Simulation summary

TiV2O6 (space group Cm, No. 8) was studied in r2SCAN+U with independent particles and r2SCAN+U's gap, where absorption reaches 1 per μm (remark: by direct transitions alone, 0.10 eV above the indirect gap), where its photon energy at which absorption reaches 1 per μm equals 1.21 eV.
Ag(i) in a-La–Hf–O (18.2 at.% La, 18.2 at.% Hf and 63.6 at.% O) (avg. over sites) was studied in HSE06 hybrid DFT (remark: this method failed its lab check; a learned potential made the glass), where its effective correlation energy U (charge +1) equals 3.32 eV and its effective correlation energy U (charge 0) equals -0.63 eV.
Ta5Ti3C4 (space group Cm) was studied in optB88-vdW (remark: doubtful: it includes the strain energy of another functional's geometry), where its energy of formation equals -0.66 eV per atom.
Ta on Zr's site next to interstitial O in monoclinic ZrO2 (space group P21/c) was studied in PBE0 (remark: Ta_Zr–O_i(+1) is lower with its parts further apart), where its binding energy (positive if they attract) (Ta_Zr(+1) + O_i(0) → Ta_Zr–O_i(+1)) equals -0.23 eV.
TaMnCoAl (space group F-43m) (+1.6% biaxial strain in the (110) plane) was studied in r2SCAN meta-GGA, where its volume equals 13.1 Å³ per atom.
Within GGA-PBEsol, MgSiSb2 (space group I-42d, No. 122) is found to have a volume of 29.9 Å³ per atom.
NiPd3Zn (space group C2/c) was studied in r2SCAN meta-GGA, where its states at the Fermi level equals 0.74 per eV per atom.
Within r2SCAN meta-GGA, TiTaMoRu (space group F-43m, No. 216) is found to have a colour CIELAB (L*) of 82, a colour CIELAB (a*) of 2, a colour CIELAB (b*) of 3 and a colour CIELAB (C*) of 4.
Within optB88-vdW, Na2GeMoN4 (space group I-4) is found to have a mean electron mass of 0.68 electron masses.
CaZrP2O8 (space group C2/m, No. 12) was studied in GGA-PBEsol (remark: without LO-TO splitting), where its top optical phonon equals 1191 cm⁻¹.
Within r2SCAN+rVV10 shifted to the HSE06 gap, Fr2PbI2Cl2 (space group I4/mmm, No. 139) is found to have a refractive index at 589 nm (across c) of 1.98 and a refractive index at 589 nm (along c) of 2.12.
W3Se3S2Te (space group Cm, No. 8) (sheared by +6.75% between the [100] and [010] axes) was studied in r2SCANh, where its theoretical band gap equals 1.45 eV.
Within r2SCAN meta-GGA, YRhZn3 (space group P21/m, No. 11) is found to have a bulk modulus of 96 GPa.
Cs2SrCuCl6 (space group I4/mmm) was studied in r2SCAN+rVV10, where its electron density of states mass equals 12 m_e, its effective density of conduction states at 300 K equals 9.8e+20 per cm³, its distance to the next conduction band of its spin equals 4.13 eV, its hole mass equals 8.3 m_e, its hole density of states mass equals 10 m_e and its effective density of valence states at 300 K equals 8.1e+20 per cm³.
Within r2SCAN meta-GGA, MgPt5As (space group P4/mmm, No. 123) is found to have a compliances at 0 K (S11 + S12) of 3.39 1/TPa, a compliances at 0 K (S13) of -1.83 1/TPa and a compliances at 0 K (S33) of 5.58 1/TPa.
Within r2SCAN meta-GGA, TaNb6W (space group P4/mmm, No. 123) (remark: metallic, and in good metals electrons carry most of the heat) is found to have a bulk over shear modulus of 5.69, a longitudinal sound speed of 4.68 km/s, a transverse sound speed of 1.77 km/s, a mean sound speed of 2.00 km/s, a Debye temperature of 229 K and a minimum lattice thermal conductivity of 0.67 W/(m K).
Within SevenNet-0 (machine-learned potential), Ag2ZnSiO4 (space group I-4, No. 82) is found to have a shear modulus (Hill average) of 14.70 GPa, a Young's modulus (Hill average) of 42.04 GPa, an elastic constant C11 of 127.5 GPa, an elastic constant C12 of 101.4 GPa, an elastic constant C13 of 87.20 GPa and an elastic constant C33 of 105.5 GPa.
Within a dielectric-dependent hybrid + spin-orbit coupling, the Ba0.5Sr0.5Hf0.75Ti0.25O3/KTaO3 interface, (001) orientation, at the in-plane lattice constant of KTaO3 is found to have a hole barrier from the first layer into the second of -0.129 eV, a theoretical first layer's gap of 4.690 eV and a theoretical second layer's gap of 3.775 eV.
Rb2CaCl4 (space group I4/mmm, No. 139) was studied in vdW-DF-cx, where its lowest optical phonon at the zone centre (negative if imaginary) equals 29.32 cm⁻¹.
Within HSE06 hybrid DFT, the Hf(Si)–Hf(Si) pair in beta-trisilicon tetranitride (remark: some electrons of Hf_Si–Hf_Si(-3) may be the host's own; some electrons of Hf_Si(-2) may be the host's own) is found to have a binding energy (positive if they attract) (Hf_Si(-2) + Hf_Si(-1) → Hf_Si–Hf_Si(-3)) of -0.04 eV.
Y6C2PTe3 (space group C2/m, No. 12) was studied in r2SCAN meta-GGA, where its width of hyperbolic range equals 0.21 eV and its mean interband ε2 from 800 to 2500 nm equals 0.78.
SrSbO2Cl (space group Cmcm, No. 63) was studied in r2SCAN meta-GGA, where its energy of formation equals -2.36 eV per atom.
YCu2 on c-BN(110) was studied in r2SCAN with HSE06 band edges (remark: this method failed its lab check), where its electron barrier equals 2.53 eV and its hole barrier equals 3.25 eV.
MnTe3 (space group P21/c, No. 14) was studied in r2SCAN+rVV10, where its energy of formation equals -0.25 eV per atom.
Within r2SCAN meta-GGA, Ca2LaIrO6 (space group P21/c) is found to have an elastic constant (C44) of 42.9 GPa, an elastic constant (C55) of 43.8 GPa, an elastic constant (C66) of 62.9 GPa, an elastic constant (C15) of 0.7 GPa, an elastic constant (C25) of 17.2 GPa and an elastic constant (C35) of -9.1 GPa.
Within r2SCAN meta-GGA, the (1 0 1) face of Ba4GaO (space group P21/m, No. 11) (Ba-terminated, with Ba and Ga beneath) is found to have a work function of 2.21 eV.
Within r2SCAN + spin-orbit coupling, Zr2FeCo (space group P4/mmm) is found to have a spin magnetisation of 0.23 T.
ZnPbF6 (space group R-3, No. 148) (uniaxial strain ∥ [1-100]: +3%, transverse dimensions constant) was studied in PBE0+SOC, where its lowest optical phonon at the zone centre (negative if imaginary) equals 78.40 cm⁻¹.
Within r2SCAN+rVV10, I4/mmm Pt2Si(100) on Cmcm LaRh(010) is found to have a work of separation of 2.70 J/m², a shortest distance across of 2.61 Å and a contact potential of 2.44 eV.
C8H8CuN4NaO2Se4 (space group P21/c, No. 14) was studied in r2SCAN+rVV10, where its mean Bader charge (Se) equals -0.04 e.
Within r2SCAN meta-GGA, SrAg2Zn (space group Pnma) is found to have a resistivity times mean free path along worst axis of 23.1 ×10⁻¹⁶ Ω m².
The (1 0 0) face of Ca2Pd3Sb2 (space group C2/m, No. 12) (film thickness 14.9 Å) was studied in GGA-PBEsol, where its theoretical band gap equals 0.00 eV.